Computed values

Crystal	Space group	Case	Functional	Remark	Result
FePt$_{2}$Cd	P4/mmm, tetragonal	-	DFT-PBEsol	-	formation energy from the elements -0.25 eV/atom
LiNb3O8	P21/c	(101) surface, ending in 4 O over 4 O and LiNb3, from the bulk band edges	hybrid DFT (HSE06)	-	surface ionization potential (IP) 9.59 eV
ScCuSi	P-62m	(10-10) surface, ending in half a plane of Cu over ScCuSi	DFT (r2SCAN)	-	work function 3.96 eV
Ti$_{6}$Sn$_{2}$S	P$\bar{6}$2m, hexagonal	-	DFT (r2SCAN)	-	L* value 76; color coordinate a* 6; CIE 1976 b* coordinate 0.00; chroma (C*$_{ab}$) 6
La$_{2}$Co	R$\bar{3}$m, rhombohedral	-	DFT (r2SCAN)	-	La 5d partial density of states at the Fermi level per eV per La atom 1.13; La 4f partial density of states at the Fermi level per eV per La atom 0.097; Co 3d partial density of states at the Fermi level per eV per Co atom 0.26
ordered Hf$_{0.5}$Ti$_{0.25}$Zr$_{0.25}$N	P2/m, monoclinic	-	DFT-PBEsol	-	minimum optical phonon frequency ω$_{min}$ at the Γ point (imaginary modes negative) 119.2 cm-1; dimensionless electron–phonon coupling λ$_{el}$-ph 0.726; conduction-electron mean free path at 300 K 4.470 nm
Cr(SO$_{4}$)F	P$\bar{1}$, triclinic	-	r²SCAN+U	-	hole effective mass along b 2.6 m0; m$_{h}$ at 9° to [100] 31 m0
K$_{3}$Cu$_{3}$P$_{2}$	R$\bar{3}$m, rhombohedral	under an applied pressure of 4 GPa	DFT (r2SCAN)	-	minimum optical phonon frequency ω$_{min}$ at the Γ point (imaginary modes negative) 100.2 cm-1
Rb$_{4}$LiPa$_{3}$Te$_{8}$	R$\bar{3}$m, rhombohedral	-	r²SCAN+rVV10	-	Bader volume averaged over Rb sites 29.8 Å3; Bader volume averaged over Li sites 4.6 Å3; Bader volume averaged over Pa sites 23.9 Å3; Bader volume averaged over Te sites 50.2 Å3
CaCuRhF$_{6}$	P4$_{2}$nm, tetragonal	-	DFT (r2SCAN)	-	maximum longitudinal piezoelectric modulus e 0.31 C m⁻²; longitudinal d$_{max}$ 6.6 pC/N; maximum piezoelectric strain constant in shear 17.2 pC/N; abs(d$_{h}$) 0.4 pC/N; maximum longitudinal piezoelectric voltage coefficient g$_{33}$* 68.6 mV m/N; maximum k_t² 0.8 %
a-Ge$_{19}$Te$_{81}$ (at.%)	-	-	r²SCAN with HSE06's shift	a learned potential made the glass	refractive index at 1550 nm 4.640
NaBr·2H$_{2}$O	P2$_{1}$/c, monoclinic	O-site vacancy, lattice site 4e (0.21, 0.69, 0.83), growth environment where the defect forms most readily	r²SCAN+rVV10 with HSE06 band edges	further charges may be stable	formation energy at the VBM for charge state +2 -0.36 eV; formation energy at the VBM for charge state 0 1.70 eV